Calculations on the (10-11) surface of HfTiN2 in R-3m (ending in half a plane of Ti over N) with r²SCAN yield an outer atoms move out from slab middle (Ti) of -0.33 Å.